First-principles data

With r²SCAN, we obtain for Cu2Ca5N4 [P4/ncc, No. 130] a C11 of 109 GPa, a C12 of 54.8 GPa, a C13 of 42.2 GPa, a C33 of 155 GPa, a C44 of 29.7 GPa and a C66 of 42.9 GPa.
Calculations on ZnAmPO [R-3m, No. 166] with r²SCAN yield an unscreened Drude plasma frequency ħω_p of 1.09 eV, a minimum unscreened plasma energy over polarizations of 0.87 eV, an energy of the lowest-lying plasmon of 15.60 eV, an α_s (opaque sample) of 72 %, a luminous transmittance T_lum for a 10 nm thin film of 70 % and a hyperbolic window width of 0.00 eV.
Calculations on ordered SnSe0.8S0.2 [I4/mmm, No. 139] with r2SCAN+rVV10 yield a shortest Sn–S bond length of 2.89 angstrom and a shortest Sn–Se bond length of 2.95 angstrom.
Calculations on AlAgBa [P4/nmm, No. 129] with HSE yield a mean density of states in a window of roughly ±0.2 eV centred on E_F of 0.758 states/eV per atom.